First-principles data

formula; space group; method; spectral position of the reflectivity minimum [nm]; R_min at the reflectivity dip [%]
La2MgCu4Zn3; P-4m2; DFT (r2SCAN); 390; 42
monoclinic HfSnSe4; #10; r2SCAN+rVV10; 460; 27
orthorhombic LaRhSn; #62; DFT (r2SCAN); 580; 43
monoclinic Pt3Si4; #12; DFT (r2SCAN); 470; 37
Sr2Pt4BiSb3; P-4m2; DFT (r2SCAN); 450; 32
HfZrRh6; P4/mmm; DFT (r2SCAN); 520; 39
cubic V3Ga2N; #213; DFT (r2SCAN); 430; 43
orthorhombic BaYSn3; #63; DFT (r2SCAN); 600; 43